Computed values

compound; space group; method; largest shear thickness coupling k2 [%]; largest clamped film e31f [C/m²]; largest harvesting figure [GPa]
In4Se3S; P63mc; r2SCAN+rVV10 and r2SCAN; 0.0; 0.01; 0
NaPO3NH3; P63; r2SCAN meta-GGA; 6.4; 0.04; 0.03
InRh2Nb2Sb; I-42d; r2SCAN meta-GGA; 3.6; 1.04; 3.7
SiSe (silicon monoselenide); Cmc2_1; r2SCAN+rVV10 and r2SCAN; 1.1; 0.18; 0.4
SiO2 (silica); C222_1; r2SCAN meta-GGA; 0.5; 0.13; 0.48
Mg4SiS6; Cc; r2SCAN meta-GGA; 7.1; 0.51; 2.6
Cu2InAlTe4; I-4; r2SCAN+rVV10 and r2SCAN; 0.0; 0.05; 0
Mn2Co2MgO8; Imm2; r2SCAN+U and HSE06; 1.0; 0.31; 0.93
MgKBO3; P2_13; r2SCAN meta-GGA; 0.5; 0.10; 0.18